Simulation summary

r2SCAN meta-GGA gives Co2GeS4 [I-4] a total magnetic moment of 0.00 μB/formula unit.

r2SCAN meta-GGA gives NbFe2B4 [Immm] a total magnetic moment of 0.00 μB/formula unit.

r2SCAN meta-GGA gives MoGaSi [Fdd2] a total magnetic moment of 0.00 μB/formula unit.

r2SCAN meta-GGA predicts that AgCl4Na3 [Pm-3m] has a total magnetic moment of 0.00 μB/formula unit.

r²SCAN+rVV10 gives RbIO2F2 [P21] a total magnetic moment of 0.00 μB/formula unit.

r²SCAN+rVV10 predicts that Cl4MgRb2 [I4/mmm] has a total magnetic moment of 0.00 μB/formula unit.

r²SCAN+U predicts that BaCo4GeO7 [F-43m] has a total magnetic moment of 0.00 μB/formula unit.

DFT-LDA predicts that rutile MoO2 [P42/mnm] has a total magnetic moment of 1.51 μB/formula unit.

DFT (PBE) gives As2Ni4Zr [P4_2/mnm] a total magnetic moment of 0.00 μB/formula unit.

r²SCAN+U gives pyrochlore In2Mn2O7 a total magnetic moment of 6.00 μB/formula unit.

DFT-LDA gives Ca2Zn12Al5 [R-3m] a total magnetic moment of 0.00 μB/formula unit.

vdW-DF-C09 gives CaFeCO2 [P4/mmm] (remark: another spin order may be lower) a total magnetic moment of 1.56 μB/formula unit.

r2SCAN meta-GGA gives LaMnGa3 [I4mm] a total magnetic moment of 3.93 μB/formula unit.

r²SCAN+rVV10 gives CrMgO4 [C2/m] a total magnetic moment of 0.00 μB/formula unit.

r²SCAN+rVV10 predicts that CoFe2Si [C2/m] (remark: another spin order may be lower) has a total magnetic moment of 5.83 μB/formula unit.

r2SCAN meta-GGA predicts that Cu4Ge4Nd3 [Immm] (remark: 4f moments left out) has a total magnetic moment of 0.00 μB/formula unit.